Computed values

According to r2SCAN meta-GGA, Na6CdSn2 [C2/m] (-3% biaxial strain in the (100) plane) has a strain component in the direction normal to (100) of 1.669 %.